First-principles data

r2SCAN run on Al2Pd9Zr [No. 123] finished: ΔE_hull = 22 meV per atom, cohesive energy Ec = 4.85 eV atom⁻¹, N(EF) = 0.52 per eV per atom, bare linear specific-heat coefficient γb = 14.6 mJ/(mol K²), D_calc = 10.16 g/cm3
r2SCAN run on IrEuCa2O6 [No. 148] finished: ΔE_hull = 61 meV per atom, cohesive energy Ec = 5.45 eV atom⁻¹, N(EF) = 0.35 per eV per atom, bare linear specific-heat coefficient γb = 8.1 mJ/(mol K²), D_calc = 6.43 g/cm3, spin-orbit-corrected formation energy per atom = -2.415 eV atom⁻¹
r2SCAN run on Ga3Pt3Y [No. 148] finished: ΔE_hull = 80 meV per atom, cohesive energy Ec = 5.11 eV atom⁻¹, N(EF) = 0.24 per eV per atom, bare linear specific-heat coefficient γb = 3.99 mJ/(mol K²), D_calc = 11.87 g/cm3, spin-orbit-corrected formation energy per atom = -0.851 eV atom⁻¹
r2SCAN run on TiP-type HfAs [No. 194] finished: S_vib(50 K) = 8.0 J/(mol K), S_vib(100 K) = 24.8 J/(mol K), S_vib(200 K) = 52.2 J/(mol K), S_vib(298 K) = 70.4 J/(mol K), S_vib(600 K) = 104.2 J/(mol K), S_vib(1000 K) = 129.6 J/(mol K)
r2SCAN run on Ag14CuMg [No. 38] finished: ΔE_hull = 30 meV per atom, cohesive energy Ec = 2.86 eV atom⁻¹, N(EF) = 0.29 per eV per atom, bare linear specific-heat coefficient γb = 11.0 mJ/(mol K²), D_calc = 9.75 g/cm3
r2SCAN+U+rVV10 run on vivianite (Fe3(PO4)2·8H2O) finished: S_vib(50 K) = 22 J/(mol K), S_vib(100 K) = 104 J/(mol K), S_vib(200 K) = 292 J/(mol K), S_vib(298 K) = 462 J/(mol K), S_vib(600 K) = 862 J/(mol K), S_vib(1000 K) = 1221 J/(mol K)
r2SCAN run on Ag3PdLa4 [No. 25] finished: ΔE_hull = 15 meV per atom, cohesive energy Ec = 3.95 eV atom⁻¹, N(EF) = 0.88 per eV per atom, bare linear specific-heat coefficient γb = 16.56 mJ/(mol K²), D_calc = 7.30 g/cm3
r2SCAN run on AuNiSr2 [No. 38] finished: ΔE_hull = 86 meV per atom, cohesive energy Ec = 3.28 eV atom⁻¹, N(EF) = 0.47 per eV per atom, bare linear specific-heat coefficient γb = 4.40 mJ/(mol K²), D_calc = 6.46 g/cm3, spin-orbit-corrected formation energy per atom = -0.371 eV atom⁻¹
PBEsol+DMFT run on Ru2GaV [No. 123] finished: Sommerfeld coefficient = 4.716 mJ/(mol K²)
PBEsol+DMFT run on PdV4 [No. 69] finished: Sommerfeld coefficient = 18.340 mJ/(mol K²)
r2SCAN run on MgCaSiO4 olivine finished: CV,m at 50 K = 9.1 J/(mol K), CV,m at 100 K = 40.6 J/(mol K), CV,m at 200 K = 91.7 J/(mol K), CV,m at 298 K = 121.1 J/(mol K), CV,m at 600 K = 156.1 J/(mol K), CV,m at 1000 K = 167.3 J/(mol K) [expt.: heat capacity = 29.4 cal/(mol K) (298 K)]
PBEsol+DMFT run on Hf6FeGa2 [P-62m], at 8 GPa finished: Sommerfeld coefficient = 23.877 mJ/(mol K²)